Zn2TeS (I-42d)
functional: G₀W₀@r²SCAN (with r²SCAN's spin-orbit coupling added)
computed minimum direct band gap (G0W0+SOC): 2.75 eV
computed energy difference between the lowest direct and fundamental quasiparticle gaps (G₀W₀ including spin–orbit coupling): 0.00 eV

lanthanum sesquisulfide (P2₁/m)
functional: G₀W₀@r²SCAN (with r²SCAN's spin-orbit coupling added)
computed minimum direct band gap (G0W0+SOC): 2.48 eV
computed energy difference between the lowest direct and fundamental quasiparticle gaps (G₀W₀ including spin–orbit coupling): 0.00 eV

Zr3WN6 (Cmc21)
functional: G₀W₀@r²SCAN (with r²SCAN's spin-orbit coupling added)
computed minimum direct band gap (G0W0+SOC): 2.87 eV
computed energy difference between the lowest direct and fundamental quasiparticle gaps (G₀W₀ including spin–orbit coupling): 0.32 eV

chalcopyrite Ga₂SbAs
functional: G₀W₀@r²SCAN (with r²SCAN's spin-orbit coupling added)
computed minimum direct band gap (G0W0+SOC): 0.93 eV
computed energy difference between the lowest direct and fundamental quasiparticle gaps (G₀W₀ including spin–orbit coupling): 0.00 eV

HgBe₄Te₅ (I4̄m2)
functional: G₀W₀@r²SCAN (with r²SCAN's spin-orbit coupling added)
computed minimum direct band gap (G0W0+SOC): 2.35 eV
computed energy difference between the lowest direct and fundamental quasiparticle gaps (G₀W₀ including spin–orbit coupling): 0.32 eV

NaSi5N7 (P63mc)
functional: G₀W₀@r²SCAN
computed minimum direct band gap (G0W0+SOC): 2.64 eV
computed energy difference between the lowest direct and fundamental quasiparticle gaps (G₀W₀ including spin–orbit coupling): 0.06 eV

CdZn₄S₅ (I4̄)
functional: G₀W₀@r²SCAN (with r²SCAN's spin-orbit coupling added)
computed minimum direct band gap (G0W0+SOC): 3.32 eV
computed energy difference between the lowest direct and fundamental quasiparticle gaps (G₀W₀ including spin–orbit coupling): 0.00 eV

HfNF (P2₁/c)
functional: G₀W₀@r²SCAN (with r²SCAN's spin-orbit coupling added)
computed minimum direct band gap (G0W0+SOC): 4.47 eV
computed energy difference between the lowest direct and fundamental quasiparticle gaps (G₀W₀ including spin–orbit coupling): 0.45 eV

rhombohedral BiAlO₃
functional: G₀W₀@r²SCAN (with r²SCAN's spin-orbit coupling added)
computed minimum direct band gap (G0W0+SOC): 3.96 eV
computed energy difference between the lowest direct and fundamental quasiparticle gaps (G₀W₀ including spin–orbit coupling): 0.06 eV

Ba2HfO4 (I4/mmm)
functional: G₀W₀@r²SCAN (with r²SCAN's spin-orbit coupling added)
computed minimum direct band gap (G0W0+SOC): 5.48 eV
computed energy difference between the lowest direct and fundamental quasiparticle gaps (G₀W₀ including spin–orbit coupling): 0.16 eV

Al₂Ge₃Se₂ (R3̄m)
functional: G₀W₀@r²SCAN (with r²SCAN's spin-orbit coupling added)
computed minimum direct band gap (G0W0+SOC): 1.28 eV
computed energy difference between the lowest direct and fundamental quasiparticle gaps (G₀W₀ including spin–orbit coupling): 0.11 eV

GaAl₂Se₃ (P6₃/mcm)
functional: G₀W₀@r²SCAN (with r²SCAN's spin-orbit coupling added)
computed minimum direct band gap (G0W0+SOC): 2.75 eV
computed energy difference between the lowest direct and fundamental quasiparticle gaps (G₀W₀ including spin–orbit coupling): 0.19 eV